Computed values

rhombohedral RuLiO<sub>3</sub> in No. 166 was studied in PBEsol+DMFT, where its linear specific heat coefficient γ equals 9.260 mJ/(mol K²).

cubic NiRuSc<sub>2</sub> in No. 225 was studied in PBEsol+DMFT, where its linear specific heat coefficient γ equals 4.832 mJ/(mol K²).

Within PBEsol+DMFT, cubic AlZnRhIr(1 1 0) in No. 216 (slab thickness = 8.4 Å) is found to have a linear specific heat coefficient γ of 5.148 mJ/(mol K²).

orthorhombic Pd<sub>4</sub>PtMg in No. 65 was studied in PBEsol+DMFT, where its linear specific heat coefficient γ equals 15.072 mJ/(mol K²).

Within PBEsol+DMFT, NbSe3 in P21/m is found to have a linear specific heat coefficient γ of 3.512 mJ/(mol K²).

hexagonal Pd<sub>2</sub>Ge<sub>3</sub> in No. 194 was studied in PBEsol+DMFT, where its linear specific heat coefficient γ equals 3.955 mJ/(mol K²).

Within PBEsol+DMFT, monoclinic VNbTaN<sub>3</sub> in No. 8 is found to have a linear specific heat coefficient γ of 0.978 mJ/(mol K²).

Within PBEsol+DMFT, monoclinic NiPtCo<sub>6</sub> in No. 12 (under uniaxial strain of -2.4% in the [100] direction) is found to have a linear specific heat coefficient γ of 122.00 mJ/(mol K²).

Within PBEsol+DMFT, tetragonal CoAlB in No. 129 is found to have a linear specific heat coefficient γ of 3.234 mJ/(mol K²).

orthorhombic MoZrS<sub>4</sub> in No. 59 was studied in PBEsol+DMFT, where its linear specific heat coefficient γ equals 14.166 mJ/(mol K²).

Within PBEsol+DMFT, trigonal Nb<sub>3</sub>TeS<sub>5</sub> in No. 157 is found to have a linear specific heat coefficient γ of 15.588 mJ/(mol K²).

Within PBEsol+DMFT, orthorhombic TiHf<sub>2</sub>N in No. 65 is found to have a linear specific heat coefficient γ of 6.592 mJ/(mol K²).

monoclinic Mo<sub>4</sub>W<sub>2</sub>NbTa<sub>2</sub> in No. 12 was studied in PBEsol+DMFT, where its linear specific heat coefficient γ equals 9.999 mJ/(mol K²).

Within PBEsol+DMFT, hexagonal Fe<sub>6</sub>ReGe<sub>6</sub> in No. 191 is found to have a linear specific heat coefficient γ of 241.2 mJ/(mol K²).

monoclinic V<sub>2</sub>WTaC<sub>4</sub> in No. 12 was studied in PBEsol+DMFT, where its linear specific heat coefficient γ equals 8.832 mJ/(mol K²).

monoclinic TiHfN in No. 12 was studied in PBEsol+DMFT, where its linear specific heat coefficient γ equals 7.443 mJ/(mol K²).